Computed values

## AsS$_2$ in No. 5, isolated sheet, 3L
rVV10 results
hole effective mass (harmonic mean over directions): 0.408 m_0

## BaSr$_2$Bi$_2$ in No. 164
GLLB-SC results
hole effective mass (harmonic mean over directions): 0.248 m_0

## Ti$_3$Pt$_2$NiSi$_3$ in No. 156, uniaxially strained by +2% along [11$\bar{2}$0]
LAK results
hole effective mass (harmonic mean over directions): 0.893 m_0

## BaSrBiTaO6 in R3
r2SCAN+D3(BJ)-ATM results
remark: doubtful
hole effective mass (harmonic mean over directions): 0.541 m_0

## KLi2BP2 in I4/mmm
PBEsol results
hole effective mass (harmonic mean over directions): 0.471 m_0
Hill shear modulus: 9.65 GPa
Young's modulus (Voigt–Reuss–Hill average): 26.25 GPa
elastic stiffness constant C$_{11}$: 57.31 GPa
elastic stiffness constant C$_{12}$: 9.22 GPa

## K$_6$H$_4$IBr in No. 12
r2SCAN results
remark: doubtful
hole effective mass (harmonic mean over directions): 5.332 m_0

## Bi$_3$NbO$_7$ in No. 20
LDA results
remark: doubtful
hole effective mass (harmonic mean over directions): 1.168 m_0

## C$_{13}$H$_6$S$_{12}$ in No. 2
r2SCAN+D4 results
hole effective mass (harmonic mean over directions): 1.276 m_0

## Ca$_4$AsPO in No. 107
vdW-DF results
hole effective mass (harmonic mean over directions): 0.401 m_0

## Mg$_2$ZnBN$_3$ in No. 194, biaxial ε$_∥$ = -1.5%, (0001) plane
GLLB-SC results
hole effective mass (harmonic mean over directions): 0.491 m_0

## Pb$_2$Cd$_2$S$_3$Se in No. 166
LDA results
hole effective mass (harmonic mean over directions): 0.369 m_0

## NO$_2$ in No. 2, at p = 1.5 GPa
LDA results
remark: doubtful
hole effective mass (harmonic mean over directions): 1.143 m_0